At the r2SCAN+rVV10 level, LaAs2 [Cmce] shows a nearest neighbours (As–As) of 2.40 Å and a nearest neighbours (La–As) of 2.99 Å.
According to r2SCAN shifted to the HSE06 gap, BaPuO4 [#57] has a calculated onset above band gap of 0.03 eV, an onset of direct absorption at 10 per μm of 2.58 eV, a direct absorption at 589 nm of 0.00 per μm and an efficiency of an ideal solar cell 0.5 μm thick by direct absorption of 12.1 %.
According to r2SCAN+rVV10, a film of orthorhombic VB(010) on orthorhombic AgCu2PS4(010) (remark: this method failed a lab check: work of separation) has a work of separation of 2.88 J/m².
At the r2SCAN+rVV10 with HSE06 band edges level, a monoclinic Ni3Sn4(001) contact on hexagonal SrAs(10-10) (remark: this method failed a lab check: a barrier's change between two metals on one substrate) shows an electron barrier of -0.04 eV and a hole barrier of 0.62 eV.
According to r2SCAN+rVV10, RbCeAgSe3 [#63] has a nearest neighbours (Ag–Se) of 2.59 Å, a nearest neighbours (Ce–Se) of 2.88 Å and a nearest neighbours (Rb–Se) of 3.41 Å.
At the PBEsol+DMFT at 600 K with a fixed double counting, paramagnetic level, ZrTa2C3 [#164] (double counting: fixed, bands: pbesol, kelvin: 600) shows a paramagnet's gap by DMFT of 0.0 eV, a mass enhancement by DMFT of 1.03, an electronic heat capacity coefficient γ by DMFT, per formula unit of 4.1 mJ/(mol K²), a lasting local moment by DMFT of 0.03 μB and an instantaneous local moment by DMFT of 1.615 μB.
At the r2SCAN+rVV10 level, Al(SCN)3 [#162] shows a formation energy of -0.05 eV/atom.
At the DFT-r2SCAN level, Rb3TlZn6O8 [#4] (temperature: 300) shows a lattice thermal conductivity in its best direction at 300 K by the Boltzmann equation in r2SCAN of 1.61 W/(m K), a mean lattice thermal conductivity with one isotope of each element at 300 K by the Boltzmann equation in r2SCAN of 1.30 W/(m K), a share of the heat-carrying phonons' scattering that is by four-phonon collisions at 300 K by the Boltzmann equation in r2SCAN of 10.6 %, a free path beyond which half of the heat is carried at 300 K by the Boltzmann equation in r2SCAN of 16.4 nm, a lattice thermal conductivity along a at 300 K by the Boltzmann equation in r2SCAN of 1.09 W/(m K) and a lattice thermal conductivity along b at 300 K by the Boltzmann equation in r2SCAN of 1.18 W/(m K).
According to DFT-r2SCAN, Y3Cu4Al2 [#12] has an interband ε2 (0.5 eV) of 66, an interband ε2 (0.75 eV) of 57, an interband ε2 (1 eV) of 44, an interband ε2 (1.25 eV) of 33, an interband ε2 (1.5 eV) of 23 and an interband ε2 (2 eV) of 11.
According to r2SCAN+rVV10, the (100) surface of AuSnAs [C2] (ending in As over Sn) has a tensile surface stress averaged over directions of 0.3 N/m.
At the DFT-HSE06 level, HfMoNiSi2 [#119] (with the lattice vectors of HfCoNiSi2) shows a density of states within about 0.2 eV of the Fermi level of 0.508 states/eV per atom.
At the DFT-r2SCAN level, Rb2NaHoF6 [I4/m] (remark: without LO-TO splitting) shows a highest zone-center phonon of 506 cm-1.